Crystal & Symmetry & Functional & Remark & Result \\
\hline
ScPuS3 & Pnma & r2SCAN & - & total spin moment per formula unit 5.0 μB \\
U-Sn compound USn3 & Pm-3m & PBEsol & not the ground state; doubtful & total magnetic moment 1.25 μB per formula unit \\
Y-Sc-Ru compound Y2Sc3Ru4 & I4/mmm & r2SCAN & - & total magnetic moment 0.00 μB per formula unit \\
potassium thulium silver oxide (KTmAgO2) & R3m & r2SCAN & 4f moments left out & total magnetic moment per formula unit 0.00 μB \\
NaP2S6Yb & P-1 & PBEsol & - & magnetic moment per formula unit 0.94 μB \\
AgBaTeF & P4/nmm & r²SCAN+rVV10 & - & total magnetic moment per formula unit 0.00 μ_B \\
AgAuF7 & Imma & PBE & - & total spin moment per formula unit 0.00 μB \\
RuCo2GeSi2 & Amm2 & HSE06 & another spin order may be lower & total magnetic moment 1.93 μB per formula unit \\
Ti-Ag-In compound Ti6AgIn & P4/mmm & r2SCAN & - & total magnetic moment per formula unit 0.00 μB \\
Cr-Ir compound CrIr3 & Pm-3m & LDA (VWN) & - & net magnetic moment 1.13 μB per formula unit \\
Br2SeV2 & P-3m1 & r²SCAN+rVV10 & - & magnetic moment per formula unit 0.00 μB \\
Be3B2O6 & C2 & r2SCAN & - & magnetic moment 0.00 μB/formula unit \\
Cs2Cr3ZrO12 & R32 & r2SCAN & - & magnetic moment 0.00 μB per formula unit \\
rhodochrosite (manganous carbonate) & - & r²SCAN+U & - & total spin moment 0.00 μB/formula unit \\
molybdenum lead sulfide (MoPb12S2) & R3m & r²SCAN+rVV10 & - & net moment per formula unit 0.00 μB \\
scandium iron fluoride (ScFeF5) & Cmcm & PBE+U & - & magnetic moment per formula unit 0.00 μB \\
BaAu2O4 & I41/a & r²SCAN+rVV10 & - & net magnetisation 0.00 μB per formula unit \\
H6LiMnRbTl & P3m1 & r²SCAN+SOC & another spin order may be lower & total magnetic moment per formula unit 2.01 μB \\
BaCuGe & C2/m & r2SCAN & - & net moment per formula unit 0.00 μB \\
manganese aluminum fluoride (MnAlF5) & Immm & r2SCAN & other calculations of this phase find no net moment & magnetic moment 5.00 μB/formula unit \\
Al2AsP & P-4m2 & r2SCAN & - & total spin moment 0.00 μB/formula unit \\
FeCo2Ga & Fm-3m & WC & - & net magnetisation 5.00 μB per formula unit \\
Mg2N3P & Cmc2_1 & r2SCAN & - & magnetic moment 0.00 μB/formula unit \\
nickel antimonide (Ni4Sb) & I4/m & r2SCAN & - & net magnetisation 0.00 μB per formula unit \\
Rh-Ga-Al compound Rh4Ga2Al3 & I4/mmm & r2SCAN & - & magnetic moment per formula unit 0.00 μB \\
Y-Mn-Ni compound YMnNi4 & F-43m & r2SCAN & - & magnetic moment per formula unit 5.61 μB \\
TaRuCoGa & P-42m & r2SCAN & another spin order may be lower & net magnetic moment 1.00 μB/formula unit \\
niobium gold boride (Nb3AuB4) & Pmmm & r2SCAN & - & net magnetic moment 0.00 μB per formula unit \\
Th-Ni compound ThNi5 & P6/mmm & r2SCAN & - & total spin moment 1.35 μB per formula unit \\
KBaFeO3 & Cmce & r²SCAN+U & - & net magnetic moment 0.00 μB per formula unit \\
CsCl-type GaRu & - & vdW-DF3-opt2 & - & total spin moment 0.00 μB/formula unit \\
Ir-Ag-Ni compound Ir6AgNi & P-6m2 & vdW-DF-C09 & another spin order may be lower & net magnetic moment 0.79 μB per formula unit \\